- Ti-Nb compound TiNb (space group Cmmm): DFT (PBE) density 6.64 g/cm³, cohesive energy 6.10 eV/atom, states at Fermi level 1.75 per eV per atom
- cobalt titanium sulfide CoTi$_2$S$_4$ (space group Fd$\bar{3}$m): DFT (PBEsol) mean linear thermal expansion at 300 K in the full quasi-harmonic approximation by PBEsol 7.5 10⁻⁶/K, share of the other modes' expansion at 300 K that stiffening modes cancel, by PBEsol 10 %
- yttrium iridium phosphide YIr$_2$P$_2$ (space group P4/nmm): r2SCAN meta-GGA magnetic moment 0.0 μB per atom
- Gd-Rh compound Gd$_7$Rh$_3$ (space group P6$_3$mc): r2SCAN meta-GGA density 8.88 g/cm³, energy above competing phases -11 meV/atom, cohesive energy 5.01 eV/atom, states at Fermi level 0.78 per eV per atom
- lithium manganese chloride Li$_2$MnCl$_4$ (space group Imma): r2SCAN+U+rVV10 formation energy -1.9 eV per atom
- In$_2$SeS (space group P6$_3$mc), sheet, 3-layer stack: PBE+D3(BJ) cleavage energy 0.3 J/m²
- lithium europium fluoride LiEuF$_3$ (space group Pnma): r2SCAN+U, with Eu²⁺ and U = 5 eV position of the lowest empty 4f level by r2SCAN+U 15.1 eV, position of the highest filled 4f level by r2SCAN+U 4.2 eV
- Li-Mg-Al compound Li$_2$MgAl (space group F$\bar{4}$3m): r2SCAN meta-GGA volume 18 Å³ per atom
- Al4As3Sb (space group I-42m): DFT (PBEsol) (remark: doubtful) mean electronic relative permittivity 10.36, long-wavelength refractive index (mean over directions) 3.219
- Cs-In compound Cs$_2$In$_3$ (space group I4/mmm): r2SCAN+rVV10 formation energy -0.3 eV per atom
- Na-Zn compound NaZn$_2$ (space group Fd$\bar{3}$m): r2SCAN meta-GGA density of states within about 0.2 eV of the Fermi level 0.305 states/eV per atom
- InGa3P4 (space group I-42m), on the lattice of InGa3As4: DFT (PBEsol) calculated smallest direct gap 0.532 eV
- cadmium nickel bromide CdNiBr$_4$ (space group R$\bar{3}$m): r2SCAN+rVV10, averaged at 300 K mean hole mass 2.43 mₑ
- delafossite CuAlO2 (space group R-3m), Mg substituting for Al, under +0.8% of biaxial strain in the (0001) plane, 1 in 7: DFT (PBEsol) net spin moment of the cell 1 μB, largest spin moment on one atom 0.123 μB
- CsSnVO4 (space group P3m1), gap: G0W0: the Bethe-Salpeter equation (on r2SCAN's bands, from G0W0's gap) calculated photon energy of the first bright exciton (counted from G0W0's gap) 4.18 eV
- In2Sn17 (space group C2): r2SCAN+rVV10 with independent particles and HSE06's gap, where absorption reaches 1 per μm (remark: by direct transitions alone, 0.37 eV above the indirect gap) photon energy at which absorption reaches 1 per μm 1.11 eV